DFT results

Li₅NBr₂ (Immm) was studied in hybrid DFT (HSE06), where its conventional cell volume (Z = 2) equals 274.1 Å³.
Within PET-MAD-S 1.6 (machine-learned potential), Li₄AuF₅ (R3̄m) is found to have a unit cell volume (hexagonal axes) of 278.2 Å³ and a number of atoms in the cell of 30.
Within DFT (r2SCAN), Ta₃O₄N (P321) is found to have a volume of the conventional unit cell of 568.8 Å³ and a number of atoms in the cell of 48.
BaCdPb₂ (Amm2) was studied in SevenNet-0 (machine-learned potential) (remark: doubtful: it relaxed to a cell whose proportions differ from the given one's by over 8%), where its unit-cell volume (Z = 2) equals 298.7 Å³.
antiperovskite FeNi₃N was studied in DFT (r2SCAN), where its volume of the conventional unit cell (5 atoms) equals 51.90 Å³.
Ba2AgO3 (Immm) was studied in DFT (r2SCAN), where its conventional cell volume equals 218.2 Å³ and its number of formula units Z equals 2.
2H-CuInO₂ was studied in PET-OMAD-S (machine-learned potential), where its unit cell volume (Z = 2) equals 109.2 Å³.
GdMgNi₃Pt (R3m) was studied in r²SCAN+rVV10, where its unit cell volume (hexagonal axes, Z = 3) equals 268.6 Å³.